compound	space group	system	method	result
cubic Pt-Ag compound PtAg3	Pm-3m	-	OFR2	⟨vF⟩ 8.710 10⁵ m/s
Sc2TeSe2	Immm	Zr on Sc's site	r2SCAN+rVV10 with HSE06 band edges	donor level (0/1+) above Ev 1.09 eV; donor level (0/1+) below Ec 0.25 eV
trigonal LuSnSbO6	P312	-	GGA-PBEsol	modulus of rigidity 78 GPa; Young's modulus E 200 GPa
orthorhombic ordered Sn0.2Ge0.4Si0.4	Imm2	-	PET-MAD-S 1.6 (machine-learned potential)	min. optical phonon freq. at Γ (imag. as negative) 53.25 cm^-1